Computed values

Q: What does HSE06 hybrid DFT give for LiCu3HfSe4 [P-43m, No. 215]?
A: The unit cell volume is 200.0 Å³ and the number of formula units Z is 1.

Task: estimate the DFT (PBEsol) result for BaZnMnO4 [Fmm2, No. 42] (remark: doubtful: it relaxed to a cell whose proportions differ from the given one's by over 8%).
Answer: unit cell volume (28 atoms) 368.9 Å³ and volume per atom 13.18 Å³

Task: estimate the r2SCAN meta-GGA result for Pa3Pu2O9 [I-4m2, No. 119].
Answer: unit cell volume 405.7 Å³ and number of formula units Z 2

Task: estimate the DFT-LDA result for CsK2Tl3I6 [Cm, No. 8].
Answer: unit cell volume 1004 Å³ and number of atoms in the cell 24

Task: estimate the DFT (PBE) result for CsCl-type ScPd.
Answer: unit cell volume 36.42 Å³ and number of atoms in the cell 2

Q: What does r2SCAN meta-GGA give for Sc5Ni2In4 [Pbam, No. 55]?
A: The unit cell volume is 434.5 Å³, the number of formula units Z is 2 and the volume per atom is 19.75 Å³.

Q: What does rigid-ion Morse (force field) give for SiO2 [I41/amd, No. 141] (remark: doubtful: it relaxed to a cell whose proportions differ from the given one's by over 8%)?
A: The unit cell volume is 107.6 Å³ and the number of atoms in the cell is 12.

Q: What does DFT (PBEsol) give for Zr3Pd2Ni2Bi2As2 [Pm, No. 6]?
A: The unit cell volume (11 atoms) is 204.7 Å³.

Q: What does DFT (PBE) give for ScHfRu2 [P4/mmm, No. 123]?
A: The unit cell volume (Z = 1) is 67.26 Å³.

Q: What does r2SCAN meta-GGA give for RhFe3 [Pmmn, No. 59] (remark: doubtful: it relaxed to a cell whose proportions differ from the given one's by over 8%)?
A: The unit cell volume is 102.9 Å³ and the number of atoms in the cell is 8.

Task: estimate the DFT (PBEsol) result for Sr2ZrTaO6 [Fm-3m].
Answer: unit cell volume 540.7 Å³, number of formula units Z 4 and volume per atom 13.52 Å³

Task: estimate the rev-vdW-DF2 result for Y2S2Se [Immm].
Answer: unit cell volume (10 atoms) 271.0 Å³ and volume per atom 27.10 Å³